Calculated properties

crystal & symmetry & method & remark & result \\
\hline
orthorhombic BaPdSb$_{3}$ & Cmcm & r2SCAN+rVV10 & - & unit cell volume 560.8 Å³; number of atoms in the cell 20; volume per atom 28.04 Å³ \\
Al2O3 & Cmc21 & r²SCAN & - & unit cell volume (Z = 4) 262.8 Å³ \\
trigonal MgHgS$_{2}$ & P3m1 & GGA-PBEsol & - & unit cell volume 192.1 Å³; number of formula units Z 2; volume per atom 24.01 Å³ \\
epsilon-TiH$_{2}$ & I4/mmm & CHGNet 0.3.0 (machine-learned potential) & doubtful: it relaxed to a cell whose proportions differ from the given one's by over 8% & unit-cell volume (Z = 2) 43.11 Å³ \\
hexagonal CoRh & P6$_{3}$/mmc & GGA-PBEsol & - & volume of the conventional unit cell 48.88 Å³; number of atoms in the cell 4 \\
tetragonal WPt$_{2}$Cu & P4/mmm & LDA & - & conventional cell volume 55.49 Å³; number of atoms in the cell 4; volume per atom 13.87 Å³ \\
monoclinic Na$_{3}$Sr$_{2}$PaO$_{6}$ & C2/m & r²SCAN & - & unit cell volume 370.8 Å³; number of formula units Z 2 \\
monoclinic CsBiSe$_{2}$ & C2/c & r2SCAN+rVV10 & - & unit cell volume 648.0 Å³; number of formula units Z 4 \\
tetragonal ZrTi$_{2}$Mo & P4/mmm & EAM (force field) & doubtful: it relaxed to a cell whose proportions differ from the given one's by over 8% & unit cell volume 71.24 Å³; number of formula units Z 1 \\
Nd8CoGa3 & P63mc & r²SCAN & - & unit cell volume 665.0 Å³; number of formula units Z 2; volume per atom 27.71 Å³ \\
Nb2AsP & Pc & GGA-PBEsol & - & volume of the conventional unit cell (8 atoms) 130.7 Å³ \\
triclinic Na$_{2}$SnSe$_{3}$ & P$\bar{1}$ & MACE-MPA-0 (machine-learned potential) & - & unit cell volume (12 atoms) 347.6 Å³; volume per atom 28.96 Å³ \\
NaBI4 & Cmcm & r2SCAN+rVV10 & - & unit-cell volume 865.7 Å³; number of formula units Z 4 \\
KCaScF6 & P-6 & LDA & - & volume of the conventional unit cell 103.4 Å³; number of formula units Z 1 \\
W3Cr2Si3 & Cmcm & GGA-PBE & - & unit cell volume 439.0 Å³; number of atoms in the cell 32 \\
YSc2Rh3Ni6 & C2/m & HSE & doubtful: it relaxed to a cell whose proportions differ from the given one's by over 8% & volume of the unit cell (24 atoms) 345.5 Å³; volume per atom 14.40 Å³ \\